Computed values

## La3S6Sb [Cmc21], S(i) defect, in the growth limit that most favours this defect
r²SCAN+rVV10 with HSE06 band edges results
remark: further charges may be stable
ΔE_f(q = 0) with the Fermi energy at the VBM: 0.55 eV